[HSE06 hybrid DFT] Na₉NbO₁₆Sm₆ (P2/m): volume of the conventional unit cell = 453.8 Å³, number of formula units Z = 1
[DFT (PBEsol)] CoIrSi₂ (P2₁): volume of the unit cell = 96.28 Å³, number of formula units Z = 2, volume per atom = 12.04 Å³
[r2SCAN meta-GGA] Al₂Ir₃Ta (P6₃/mmc): cell volume V = 179.2 Å³, number of atoms in the cell = 12
[DFT (PBE)] Ba₄SSe₃ (Pm-3m): cell volume V = 287.9 Å³, number of atoms in the cell = 8
[PET-OMat-S+D3(BJ) (machine-learned potential)] AlB3N4 (Imm2): conventional cell volume = 169.9 Å³, number of atoms in the cell = 16, volume per atom = 10.62 Å³
[DFT (PBEsol)] AlBiO₃ (R3m): volume of the unit cell (hexagonal axes, 15 atoms) = 165.8 Å³, volume per atom = 11.05 Å³
[DFT-LDA] Hg₂Pb₂SeTe₃ (R-3m): unit-cell volume (hexagonal axes) = 671.1 Å³, number of formula units Z = 3
[PET-OMat-S (machine-learned potential)] NiS₆Sr₂W (Fm-3m): unit cell volume = 836.5 Å³, number of atoms in the cell = 40
[DFT-LDA] Sc2PtZn (Fm-3m): unit cell volume (16 atoms) = 271.2 Å³
[LAK] NbTaW₂ (Fm-3m): conventional cell volume (16 atoms) = 280.5 Å³, volume per atom = 17.53 Å³
[DFT (PBEsol)] Ga₄ScTa₂ (I4/mmm): volume of the unit cell (14 atoms) = 235.8 Å³, volume per atom = 16.85 Å³
[rVV10] At₈CdSn₃ (Pm): cell volume = 512.3 Å³, number of atoms in the cell = 12
[Stillinger-Weber (force field)] CdHgSe₄Zn₂ (R3m): volume of the unit cell (hexagonal axes, 24 atoms) = 604.3 Å³
[r2SCAN+rVV10] BiIn₂Sb (P-4m2): unit cell volume (Z = 1) = 144.8 Å³
[DFT (PBEsol)] γ-titanium aluminide (P4/mmm): cell volume V (2 atoms) = 31.53 Å³, volume per atom = 15.76 Å³
[r2SCAN meta-GGA] Mg6In2Ga (P-62m): volume of the conventional unit cell = 194.9 Å³, number of formula units Z = 1, volume per atom = 21.65 Å³
[DFT (PBEsol)] Hf₂N₂S (P-3m1): unit cell volume = 69.52 Å³, number of formula units Z = 1
[r2SCAN meta-GGA] Sr16HgHf7O32 (P2/m): cell volume = 855.7 Å³, number of atoms in the cell = 56
[DFT (PBE)] Pb₂Se₃Sn (P-3m1): volume of the unit cell = 175.9 Å³, number of formula units Z = 1
[SevenNet-0 (machine-learned potential)] CoIr₂Ni₃Pd₂Si₄ (Pmm2): unit cell volume = 151.0 Å³, number of formula units Z = 1
[B1WC] MgS₂Se₂Zn₃ (Cmm2): conventional cell volume = 344.0 Å³, number of formula units Z = 2, volume per atom = 21.50 Å³
[r2SCAN meta-GGA] CF₂Ta₂ (P-3m1): unit cell volume = 63.10 Å³, number of formula units Z = 1
[r2SCAN meta-GGA] AgAlCuS₄Tl (I-4): volume of the conventional unit cell = 346.8 Å³, number of atoms in the cell = 16
[r2SCAN meta-GGA] O₉P₂Sn₄ (P2₁/c): volume of the unit cell = 975.6 Å³, number of formula units Z = 4